DFT results

4H-SiC, vanadium on the silicon site complexed with boron on the silicon site; hybrid DFT (HSE06); defect magnetic moment μ in the q = 0 state 0 μB; defect magnetic moment μ in the q = -1 state 1 μB; defect magnetic moment μ in the q = -2 state 2 μB